## Ca3V2Si4O14 (C2/c, #15)
r2SCAN+U shifted to the HSE06 gap results
principal refractive index at 589 nm (22° from a): 1.74
refractive index along the b axis at 589 nm: 1.75
n(589 nm) at 12° from c: 1.80

## NaBiCd2O4 (I-4m2, #119)
r2SCAN shifted to the HSE06 gap with spin–orbit coupling results
index of refraction at 589 nm for light polarized perpendicular to the c-axis: 2.61
RI at 589 nm (along c): 2.80

## KCmSiSe4 (P2_1, #4)
r2SCAN+rVV10 shifted to the HSE06 gap results
589 nm index of refraction with vibration direction nearly normal to (001): 2.41
refractive index along the b axis at 589 nm: 2.51
principal refractive index at 589 nm (4° from a): 2.56

## Na2ScReO6 (R-3, #148)
r2SCAN shifted to the HSE06 gap results
index of refraction at 589 nm for light polarized perpendicular to the c-axis: 2.46
RI at 589 nm (along c): 2.49

## CoSeO3·H2O (P2_1/c, #14)
r2SCAN+U+rVV10 shifted to the HSE06 gap results
RI (λ = 589 nm, ⊥ ab plane): 1.76
refractive index along the a axis at 589 nm: 1.86
refractive index along the b axis at 589 nm: 1.91

## Ag2InCl5 (Cm, #8)
r2SCAN+rVV10 shifted to the HSE06 gap results
n(589 nm) at 27° from c: 1.84
refractive index along the b axis at 589 nm: 1.93
principal refractive index at 589 nm (10° from a): 1.95

## C12H8O2S (P2_1, #4)
r2SCAN+rVV10 shifted to the HSE06 gap results
n(589 nm) at 29° from c: 1.72
refractive index along the b axis at 589 nm: 1.84
principal refractive index at 589 nm (30° from a): 2.01

## KNpH2Br8 (P-1, #2)
r2SCAN+rVV10 shifted to the HSE06 gap results
n(589 nm) at 42° from c: 2.04
RI (λ = 589 nm, close to the ac-plane normal): 2.13
principal refractive index at 589 nm (45° from a): 2.16

## RbKAuAs (Ama2, #40)
r2SCAN+rVV10 shifted to the HSE06 gap results
refractive index along the a axis at 589 nm: 3.55
refractive index along the b axis at 589 nm: 3.52
RI at 589 nm (along c): 2.71

## Na2BaSiS4 (I-42m, #121)
r2SCAN+rVV10 shifted to the HSE06 gap results
index of refraction at 589 nm for light polarized perpendicular to the c-axis: 2.08
RI at 589 nm (along c): 2.11

## Na3Tm2ScO6 (C2/m, #12)
r2SCAN shifted to the HSE06 gap results
RI (λ = 589 nm, ⊥ ab plane): 1.77
refractive index along the a axis at 589 nm: 1.87
refractive index along the b axis at 589 nm: 1.87

## ordered Y2Te0.5Se2.5 (C2/m, #12)
r2SCAN+rVV10 shifted to the HSE06 gap results
n(589 nm) at 33° from c: 2.72
refractive index along the b axis at 589 nm: 2.88
principal refractive index at 589 nm (15° from a): 2.89

## Al2(CN2)3 (R-3c, #167)
r2SCAN shifted to the HSE06 gap results
index of refraction at 589 nm for light polarized perpendicular to the c-axis: 1.71
RI at 589 nm (along c): 2.50

## ordered Rb1.5Li0.5S (Ibam, #72)
r2SCAN+rVV10 shifted to the HSE06 gap results
refractive index along the a axis at 589 nm: 1.99
refractive index along the b axis at 589 nm: 1.93
RI at 589 nm (along c): 1.91

## AgGaCl4 (I-4, #82)
r2SCAN+rVV10 shifted to the HSE06 gap results
index of refraction at 589 nm for light polarized perpendicular to the c-axis: 1.78
RI at 589 nm (along c): 1.77

## Nb3O7F (Cmmm)
r2SCAN shifted to the HSE06 gap results
refractive index along the a axis at 589 nm: 2.24
refractive index along the b axis at 589 nm: 2.24
RI at 589 nm (along c): 2.79